According to r2SCAN+rVV10, CaRh4Bi12 in Im-3 has a unit cell volume of 918.3 Å³ and a number of formula units Z of 2.

According to PET-OMat-S (machine-learned potential), Ca2MnS3 in C2/m has a unit cell volume of 254.6 Å³ and a number of formula units Z of 2.

According to PBE, TlNi2Se2 in I4/mmm has a unit cell volume of 206.0 Å³, a number of formula units Z of 2 and a volume per atom of 20.60 Å³.

According to r2SCAN+U, MgCr4O8 in R-3m has a unit cell volume (hexagonal axes) of 861.1 Å³ and a number of formula units Z of 6.